{"compound": "tetragonal Sr₂PdZn₄Ga₃", "space_group": "P4̄m2", "method": "DFT (r2SCAN)", "plasma frequency [eV]": 4.87, "rms electron group velocity at EF [×10⁵ m/s]": 7.21, "figure of merit ρ0λ [×10⁻¹⁶ Ω m²]": 15.4, "lowest free-carrier plasma energy [eV]": 3.48, "Drude plasma energy (maximum over directions) [eV]": 5.43, "ρλ along the most favorable axis [×10⁻¹⁶ Ω m²]": 12.3}
{"compound": "PHF2", "space_group": "P212121", "method": "r2SCAN+rVV10", "electron effective mass along a [m₀]": 0.38, "electron mass parallel to the b-axis [m₀]": 1.3, "conduction-band effective mass along c [m₀]": 6.1}
{"compound": "Ba2Rh2Zn", "space_group": "Immm", "method": "DFT (r2SCAN)", "number of electrons in occupied 5p states per Ba atom": 5.9, "occupied Ba 5p band center relative to the Fermi level [eV]": -13.57, "number of electrons in occupied 4d states per Rh atom": 8.9, "occupied Rh 4d band center relative to the Fermi level [eV]": -1.67, "number of electrons in occupied 3d states per Zn atom": 10, "occupied Zn 3d band center relative to the Fermi level [eV]": -7.10}
{"compound": "indium gallium zinc oxide (ZnInGaO4)", "space_group": "No. 160", "system": "potassium atom occupying a zinc lattice site", "method": "DD-RSH-CAM", "remark": "further charges may be stable", "(0/1-) charge transition level above the VBM [eV]": 2.05, "(0/1-) charge transition level below the CBM [eV]": 2.42}
{"compound": "monoclinic K₂La₂USe₆", "space_group": "C2/m", "method": "r2SCAN+rVV10", "average volume of potassium atoms by Bader partitioning [Å^3]": 22.5, "average volume of lanthanum atoms by Bader partitioning [Å^3]": 22.3, "average volume of uranium atoms by Bader partitioning [Å^3]": 21.1, "average volume of selenium atoms by Bader partitioning [Å^3]": 41.6}
{"compound": "trigonal U(HPO₃)₂", "space_group": "P3̄m1", "method": "r2SCAN+rVV10", "closest H–P contact distance [Å]": 1.40, "closest P–O contact distance [Å]": 1.53, "closest U–O contact distance [Å]": 2.24}
{"compound": "orthorhombic Ga₂Te₃", "space_group": "Imm2", "method": "DFT (r2SCAN)", "magnetization M [μ_B/atom]": 0.00}
{"compound": "MgO2", "space_group": "Pa-3", "system": "(100) surface", "method": "DFT (r2SCAN)", "surface energy per unit area [J/m²]": 1.04}
{"compound": "monoclinic PdP₂S₆", "space_group": "C2", "method": "r2SCAN and r2SCAN+rVV10", "remark": "signs depend on the cell's orientation", "linear electro-optic coefficient r61 [pm/V]": -4.59, "linear electro-optic coefficient r12 [pm/V]": -4.47, "linear electro-optic coefficient r22 [pm/V]": 3.87, "linear electro-optic coefficient r32 [pm/V]": -1.81, "linear electro-optic coefficient r43 [pm/V]": -0.91, "linear electro-optic coefficient r52 [pm/V]": -0.22}
{"compound": "α-CoV₂O₆", "space_group": "C2/m", "method": "r2SCAN+rVV10", "G [GPa]": 50, "modulus of elasticity [GPa]": 126}
{"compound": "cyclodecasulfur (S)", "space_group": "C2/c", "method": "diffusion Monte Carlo on cohesion (with LDA's fixed nodes)", "E_coh (DMC) [eV/atom]": 2.81, "measured": "S (Fddd): cohesive energy = 277 kJ/mol (sublimation enthalpy to atoms at 298 K)"}
{"compound": "tetragonal Y₄MgGa₃", "space_group": "P4/mmm", "method": "DFT (r2SCAN)", "average QTAIM charge of Y [e]": 1.34, "average QTAIM charge of Mg [e]": 0.06, "average QTAIM charge of Ga [e]": -1.81}
{"compound": "Li3ScCd4", "space_group": "P4/mmm", "method": "DFT (r2SCAN)", "electronic DOS at the Fermi energy [per eV per atom]": 0.46}
{"compound": "Ba7Zr(BO3)6", "space_group": "R-3", "system": "at 300 K", "method": "DFT (r2SCAN)", "frequency at which the normalised accumulated lattice thermal conductivity reaches 50% [cm-1]": 36, "frequency at which the normalised accumulated lattice thermal conductivity reaches 90% [cm-1]": 154}
{"compound": "SrCaZn2In2", "space_group": "P-3m1", "method": "DFT (r2SCAN)", "Sr 4d contribution to N(EF) in states per eV per Sr atom": 0.39, "Ca 3d contribution to N(EF) in states per eV per Ca atom": 0.28, "Zn 3d contribution to N(EF) in states per eV per Zn atom": 0.007, "In 5s contribution to N(EF) in states per eV per In atom": 0.015, "In 5p contribution to N(EF) in states per eV per In atom": 0.41}
{"compound": "monoclinic CsYHgI₆", "space_group": "C2", "method": "r2SCAN+rVV10", "average QTAIM charge of Cs [e]": 0.84, "average QTAIM charge of Y [e]": 1.98, "average QTAIM charge of Hg [e]": 0.50, "average QTAIM charge of I [e]": -0.55}
{"compound": "CaLaAgTe3", "space_group": "P21/m", "system": "at 300 K", "method": "r2SCAN+rVV10", "κ_lat [W/(m K)]": 1.4, "isotopically pure lattice thermal conductivity [W/(m K)]": 1.4, "lattice thermal conductivity at a grain size of 100 nm [W/(m K)]": 1.0, "lattice component of thermal diffusivity [mm²/s]": 1.1, "volumetric heat capacity at constant volume [MJ/(m³ K)]": 1.30, "specific-heat-weighted anharmonic phonon linewidth in percent of frequency": 3.2}
{"compound": "orthorhombic DyNiGa₂", "space_group": "Cmcm", "method": "DFT (r2SCAN)", "density ρ [g/cm³]": 8.83, "energy above the convex hull of competing phases [meV per atom]": -20, "density of states at the Fermi level [per eV per atom]": 0.36}
{"compound": "triclinic RuMo₂Se₄", "space_group": "P1̄", "method": "r2SCAN+rVV10", "average volume per atom [Å^3/atom]": 21.2}
{"compound": "tetragonal Cd₂SSe", "space_group": "P4̄m2", "system": "+1.5% isotropic strain within the (110) plane", "method": "Stillinger-Weber (force field)", "energy relative to the unstrained structure [meV per atom]": 3.761, "mean in-plane stress σ∥ (positive = tensile) [GPa]": 1.501}
{"compound": "Fm-3m Al(100) on P4/nmm PaAs2(001)", "method": "r2SCAN+rVV10", "interface separation energy [J/m²]": 1.40, "minimum atom–atom distance between film and substrate [Å]": 2.66, "interfacial contact potential [eV]": -0.30}
{"compound": "orthorhombic Sc₃Au₉Zn₂", "space_group": "Immm", "method": "DFT (r2SCAN)", "spectral width of the hyperbolic regime [eV]": 0.00, "mean imaginary part of the interband dielectric function from 800 to 2500 nm": 49}
{"compound": "wurtzite BeO", "system": "point defect C_O", "method": "r2SCAN with HSE06 band edges", "no. of unpaired e⁻ (charge +4)": 0.00, "no. of unpaired e⁻ (charge +3)": 1, "no. of unpaired e⁻ (charge +2)": 0.00, "no. of unpaired e⁻ (charge +1)": 3, "no. of unpaired e⁻ (charge 0)": 2, "no. of unpaired e⁻ (charge -1)": 1}
{"compound": "monoclinic RbFeS₂", "space_group": "C2/c", "system": "in the unit cell of RbFeSe₂", "method": "GAM", "magnetization M [μ_B/atom]": 0.00}